PBEsol gives FeCa4 (Pm-3m) a volume of the unit cell (5 atoms) of 169.7 Å³. MACE-MPA-0 (machine-learned potential) predicts that Pb2Si3C3Sn2 (R3m) has a volume of the unit cell (hexagonal axes) of 565.9 Å³, a number of formula units Z of 3 and a volume per atom of 18.86 Å³. PBEsol predicts that ZnHgCdMgSe4 (Pm) has a volume of the unit cell (8 atoms) of 210.0 Å³. PBEsol gives Ti3GaO (Cmcm) a volume of the unit cell of 263.8 Å³, a number of atoms in the cell of 20 and a volume per atom of 13.19 Å³. GFN1-xTB (tight binding) gives SiSn (F-43m) a volume of the unit cell of 219.6 Å³, a number of formula units Z of 4 and a volume per atom of 27.45 Å³. SevenNet-0 (machine-learned potential) gives Ga3Ag7 (C2/m) a volume of the unit cell (Z = 2) of 353.0 Å³. PBE predicts that Mg3CaO4 (Pm-3m) has a volume of the unit cell of 87.88 Å³ and a number of formula units Z of 1. PET-OMat-S (machine-learned potential) predicts that In2Al4P3As3 (Cm) has a volume of the unit cell (24 atoms) of 573.8 Å³. r²SCAN predicts that In3ZnPt2Ca2 (Cm) has a volume of the unit cell of 348.5 Å³ and a number of formula units Z of 2. r2SCAN+rVV10 gives NbBaLiTe4 (I-4) a volume of the unit cell of 514.8 Å³ and a number of formula units Z of 2. PET-OMat-S (machine-learned potential) predicts that MnCdSe2 (Cm) has a volume of the unit cell of 222.1 Å³, a number of formula units Z of 2 and a volume per atom of 27.76 Å³. r²SCAN predicts that bcc gold has a volume of the unit cell of 35.26 Å³ and a number of atoms in the cell of 2. r²SCAN gives Sc5As4Se (I4/m) a volume of the unit cell (20 atoms) of 409.6 Å³ and a volume per atom of 20.48 Å³. HSE06 gives Zr2AgIn (P4/mmm) a volume of the unit cell of 83.35 Å³ and a number of formula units Z of 1. PBEsol predicts that Ni3CoFe2 (P2/m) has a volume of the unit cell (6 atoms) of 64.01 Å³. BEEF-vdW gives Li7Ag2 (P-31m) a volume of the unit cell (Z = 1) of 160.6 Å³.